| Crystal | Symmetry | Theory | Result |
|---|---|---|---|
| Cu2NbPd4 | #1 | r²SCAN | electrons per atom (filled shells, Nb 4d) 4.1; band centre from the Fermi level (filled shells, Nb 4d) -3.34 eV; electrons per atom (filled shells, Pd 4d) 9.3; band centre from the Fermi level (filled shells, Pd 4d) -3.44 eV; electrons per atom (filled shells, Cu 3d) 9.7; band centre from the Fermi level (filled shells, Cu 3d) -2.83 eV |
| Co2PtSi2 | #127 | r²SCAN | electrons per atom (filled shells, Co 3d) 8.1; band centre from the Fermi level (filled shells, Co 3d) -2.07 eV; electrons per atom (filled shells, Pt 5d) 9.0; band centre from the Fermi level (filled shells, Pt 5d) -4.08 eV; electrons per atom (filled shells, Si 3p) 2.9; band centre from the Fermi level (filled shells, Si 3p) -5.32 eV |